First-principles data

Formula, Symmetry, Functional, Result
orthorhombic MnBPO, Pmc21, DFT (r2SCAN), Fermi-level DOS projected onto Mn 3d orbitals (per eV per Mn atom) 0.077; Fermi-level DOS projected onto B 2p orbitals (per eV per B atom) 0.017; Fermi-level DOS projected onto P 3p orbitals (per eV per P atom) 0.047; Fermi-level DOS projected onto O 2p orbitals (per eV per O atom) 0.018
orthorhombic ScRuAl, Imma, DFT (r2SCAN), Fermi-level DOS projected onto Sc 3d orbitals (per eV per Sc atom) 0.47; Fermi-level DOS projected onto Ru 4d orbitals (per eV per Ru atom) 0.59; Fermi-level DOS projected onto Al 3p orbitals (per eV per Al atom) 0.26
hexagonal Ti6NiGa2, P-62m, DFT (r2SCAN), Fermi-level DOS projected onto Ti 3d orbitals (per eV per Ti atom) 0.64; Fermi-level DOS projected onto Ni 3d orbitals (per eV per Ni atom) 0.20; Fermi-level DOS projected onto Ga 4s orbitals (per eV per Ga atom) 0.007; Fermi-level DOS projected onto Ga 4p orbitals (per eV per Ga atom) 0.15
monoclinic NbRh2Pt6, C2/m, DFT (r2SCAN), Fermi-level DOS projected onto Nb 4d orbitals (per eV per Nb atom) 0.32; Fermi-level DOS projected onto Rh 4d orbitals (per eV per Rh atom) 1.51; Fermi-level DOS projected onto Pt 5d orbitals (per eV per Pt atom) 0.95